Simulation summary

1. Sr2YPSe6 (space group Cmc21): r2SCAN unit cell volume (Z = 4) 1195 Å³, volume per atom 29.88 Å³